HfZrTi6N8 (Fm-3m) | r2SCAN | compression modulus 285 GPa
monoclinic Ca2PbSnSi2O10 (P21/m) | r2SCAN | compression modulus 123 GPa
monoclinic HfMnAu4 (C2/m) | PBEsol | compression modulus 159 GPa
monoclinic Al10Si2O19 (Pm) | r2SCAN | compression modulus 117 GPa [observed: Al5SiO9.5 (alloy, mullite, Pbam): bulk modulus = 169.4 GPa (single crystal, 298 K, derived from single-crystal elastic constants, Brillouin spectroscopy)]